Simulation summary

r2SCAN meta-GGA gives LaMg2AuSn in I4mm a Vzz(La) of 9.32 ×10²¹ V/m², an electric field gradient asymmetry η at the lanthanum nucleus of 0.00, a magnitude of CQ(La) of 46.4 MHz, a frequency of the uppermost La NQR line of 9.94 MHz, a Vzz(Mg) of 0.94 ×10²¹ V/m² and an electric field gradient asymmetry η at the magnesium nucleus of 0.00.

r2SCAN meta-GGA predicts that VCoGa in P6_3/mmc has a Vzz(V) of -3.58 ×10²¹ V/m², an electric field gradient asymmetry η at the vanadium nucleus of 0.00, a magnitude of CQ(V) of 4.50 MHz, a frequency of the uppermost V NQR line of 0.964 MHz, a Vzz(Co) of 1.82 ×10²¹ V/m² and an electric field gradient asymmetry η at the cobalt nucleus of 0.00.

r2SCAN+U gives ZnNiGe2O6 in P2_1/c a Vzz(Zn) of -6.81 ×10²¹ V/m², an electric field gradient asymmetry η at the zinc nucleus of 0.24, a magnitude of CQ(Zn) of 20.1 MHz, a frequency of the uppermost Zn NQR line of 5.95 MHz, a Vzz(Ni) of -1.42 ×10²¹ V/m² and an electric field gradient asymmetry η at the nickel nucleus of 0.34.

r2SCAN meta-GGA gives PdIrTe3 in Cmc2_1 a Vzz(Pd) of -4.69 ×10²¹ V/m², an electric field gradient asymmetry η at the palladium nucleus of 0.85, a magnitude of CQ(Pd) of 74.8 MHz and a frequency of the uppermost Pd NQR line of 20.3 MHz.

r2SCAN meta-GGA predicts that HoRh2B2C in I4/mmm has a Vzz(Rh) of 12.7 ×10²¹ V/m², an electric field gradient asymmetry η at the rhodium nucleus of 0.00, a Vzz(B) of -1.48 ×10²¹ V/m², an electric field gradient asymmetry η at the boron nucleus of 0.00, a magnitude of CQ(B) of 1.45 MHz and a frequency of the uppermost B NQR line of 0.727 MHz.

r2SCAN+rVV10 predicts that C7H9N3O in P2_1/c has a Vzz(O) of 12.2 ×10²¹ V/m², an electric field gradient asymmetry η at the oxygen nucleus of 0.87, a magnitude of CQ(O) of 7.55 MHz and a frequency of the uppermost O NQR line of 2.04 MHz.

r2SCAN meta-GGA gives La2NbPt3Ge4 in P-4m2 a Vzz(La) of 2.81 ×10²¹ V/m², an electric field gradient asymmetry η at the lanthanum nucleus of 0.74, a magnitude of CQ(La) of 14.0 MHz, a frequency of the uppermost La NQR line of 2.83 MHz and an electric field gradient asymmetry η at the niobium nucleus of 0.00.

r2SCAN+rVV10 gives RhRuTe6 in P-1 a Vzz(Rh) of 1.21 ×10²¹ V/m², an electric field gradient asymmetry η at the rhodium nucleus of 0.99, a Vzz(Ru) of -2.48 ×10²¹ V/m², an electric field gradient asymmetry η at the ruthenium nucleus of 0.72, a magnitude of CQ(Ru) of 27.6 MHz and a frequency of the uppermost Ru NQR line of 7.64 MHz.

r2SCAN meta-GGA gives Hf3Ti2Sn in Cmmm a Vzz(Ti) of 2.02 ×10²¹ V/m², an electric field gradient asymmetry η at the titanium nucleus of 0.64, a magnitude of CQ(Ti) of 12.1 MHz, a frequency of the uppermost Ti NQR line of 2.47 MHz, a Vzz(Sn) of -5.18 ×10²¹ V/m² and an electric field gradient asymmetry η at the tin nucleus of 0.88.

r2SCAN+rVV10 gives P2TeSe6 in R3 a Vzz(Te) of 3.26 ×10²¹ V/m² and an electric field gradient asymmetry η at the tellurium nucleus of 0.00.

r2SCAN meta-GGA gives CaIrSn in Pnma a Vzz(Ca) of 1.47 ×10²¹ V/m², an electric field gradient asymmetry η at the calcium nucleus of 0.34, a magnitude of CQ(Ca) of 1.45 MHz, a frequency of the uppermost Ca NQR line of 0.308 MHz, a Vzz(Sn) of 10.3 ×10²¹ V/m² and an electric field gradient asymmetry η at the tin nucleus of 0.62.

r2SCAN meta-GGA predicts that NdNi4Si in Cmmm has a Vzz(Si) of 2.24 ×10²¹ V/m² and an electric field gradient asymmetry η at the silicon nucleus of 0.22.

r2SCAN meta-GGA predicts that TiGa3 in I4/mmm has a Vzz(Ti) of -0.24 ×10²¹ V/m², an electric field gradient asymmetry η at the titanium nucleus of 0.00, a magnitude of CQ(Ti) of 1.42 MHz and a frequency of the uppermost Ti NQR line of 0.303 MHz.

r2SCAN+U predicts that Sr2YbMoO6 in P2_1/c has a Vzz(Sr) of -4.81 ×10²¹ V/m², an electric field gradient asymmetry η at the strontium nucleus of 0.32, a magnitude of CQ(Sr) of 35.5 MHz, a frequency of the uppermost Sr NQR line of 5.86 MHz, a Vzz(Mo) of 8.21 ×10²¹ V/m² and an electric field gradient asymmetry η at the molybdenum nucleus of 0.32.

r2SCAN meta-GGA gives ThHf2N4 in Cmcm a Vzz(Th) of 29.8 ×10²¹ V/m², an electric field gradient asymmetry η at the thorium nucleus of 0.27, a magnitude of CQ(Th) of 2244 MHz, a frequency of the uppermost Th NQR line of 664 MHz, a Vzz(Hf) of -14.1 ×10²¹ V/m² and an electric field gradient asymmetry η at the hafnium nucleus of 0.58.

r2SCAN meta-GGA gives Ba6MgAg5 in Cmmm a Vzz(Mg) of 0.31 ×10²¹ V/m², an electric field gradient asymmetry η at the magnesium nucleus of 0.96, a magnitude of CQ(Mg) of 1.51 MHz and a frequency of the uppermost Mg NQR line of 0.401 MHz.